At the GGA-PBEsol level, Ba2AuP in Fm-3m, No. 225 (-1.5% equibiaxial strain in (111)) (remark: doubtful) shows an average electronic part of the relative permittivity of 20.43 and a directionally averaged long-wavelength refractive index of 4.520.
According to r²SCAN+U, Li4NiSeO6 in C2, No. 5 has an electron effective mass along an axis tilted 4 degrees from [101] of 0.62 m0, a me*[010] of 0.86 m0 and an electron effective mass along an axis tilted 4 degrees from [10−1] of 1.2 m0.